DFT results

[r2SCAN + SOC] In6Se7 [P21/m] (remark: The undoped crystal's own electrons and holes change the coefficient by 10 μV/K or more up to 10¹⁹ per cm³ at 300 K, up to 10¹⁹ at 600 K and up to 10²⁰ at 900 K, and the second set's often at heavier doping and lower temperature too. Those values, of which some even have their sign reversed, hang on the gap, and on giving electrons and holes the same relaxation time. r2SCAN usually makes a gap too narrow. HSE06 gives these bands a gap of 0.30 eV): undoped thermopower at 300 K with ∇T along the direction of best electrical conduction = 67 uV/K, undoped thermopower at 600 K with ∇T along the direction of best electrical conduction = 37 uV/K, undoped thermopower at 900 K with ∇T along the direction of best electrical conduction = -76 uV/K, undoped Seebeck coefficient along the second-best conducting direction at 300 K = -69 uV/K, undoped Seebeck coefficient along the second-best conducting direction at 600 K = -70 uV/K